Simulation summary

Al2PAs [P-4m2]
functional: GFN1-xTB (tight binding)
volume of the unit cell: 85.81 Å³
number of formula units Z: 1

La5ZnPb3 [P63/mcm, No. 193]
functional: r2SCAN
volume of the unit cell (18 atoms): 583.7 Å³

Nb3Pd4Si4 [Immm, No. 71]
functional: r2SCAN
volume of the unit cell: 335.6 Å³
number of formula units Z: 2
volume per atom: 15.25 Å³

Zr5Pd5Cu2Au8 [P2/c]
functional: r2SCAN
volume of the unit cell: 678.0 Å³
number of atoms in the cell: 40

Ge4CuSSe4 [R3m, No. 160]
functional: HSE06
volume of the unit cell (hexagonal axes, Z = 3): 679.9 Å³
volume per atom: 22.66 Å³

CrTiSi3C5 [P3m1, No. 156]
functional: N12
volume of the unit cell: 107.0 Å³
number of atoms in the cell: 10

ordered In0.75Ga0.25N [R-3m, No. 166]
functional: r2SCAN
volume of the unit cell (hexagonal axes): 284.5 Å³
number of atoms in the cell: 24

TaReMoP3 [Cm, No. 8]
functional: PBEsol
volume of the unit cell (12 atoms): 172.8 Å³